Q: What does r2SCAN+rVV10 give for orthorhombic Br2 Cd3 I4 [Pmmn, no. 59]?
A: The ρ is 5.48 g/cm³, the energy above the lowest-energy combination of other phases is 23 meV per atom and the E<sub>coh</sub> per atom is 2.22 eV atom⁻¹.

Task: estimate the PBEsol result for SrCaCd4P4 [C2/m].
Answer: longitudinal wave velocity of the polycrystalline aggregate 4.647 km/s, transverse elastic wave velocity in the polycrystal 2.683 km/s and θ<sub>D</sub> from elastic constants 314.2 K

Task: estimate the SevenNet-0 (machine-learned potential) result for rhombohedral Si2 Ta1 Zr1 [R-3m, no. 166] (remark: doubtful: it relaxed to a cell whose proportions differ from the given one's by over 8%).
Answer: softest optical mode frequency at q = 0 (negative if unstable) 149.3 cm^-1

Task: estimate the r2SCAN result for monoclinic P1 Sb1 Se3 [P2<sub>1</sub>/m, no. 11].
Answer: ρ 4.79 g/cm³, energy above the lowest-energy combination of other phases 108 meV per atom, E<sub>coh</sub> per atom 2.80 eV atom⁻¹ and Fermi-level density of states 0.02 per eV per atom

Experimentally, unstrained SiC (3C, F-43m) has a band gap of 2.4 eV (300 K).
Q: What does PBE0 give for 3C-SiC [F-43m, no. 216] ([001], [110] shear strain component = +3.6%)?
A: The theoretical band gap is 2.77 eV.

Q: What does PET-MAD-S 1.6 (machine-learned potential) give for rhombohedral ordered Ge<sub>0.2</sub>Si<sub>0.8</sub> [R-3m, no. 166] (-1.5% [1-100] uniaxial strain)?
A: The volume is 20.5 Å3/atom.

Task: estimate the r2SCAN result for hexagonal Cu2 Ga3 Hf3 Ni1 [P-62m, no. 189].
Answer: ρ 11.04 g/cm³, energy above the lowest-energy combination of other phases -4 meV per atom, E<sub>coh</sub> per atom 4.98 eV atom⁻¹ and Fermi-level density of states 0.32 per eV per atom

Q: What does r2SCAN+rVV10 give for the (100) surface of TaSiAs [P4/nmm] (10.4 Å film)?
A: The E<sub>vac</sub> − E<sub>F</sub> is 4.57 eV.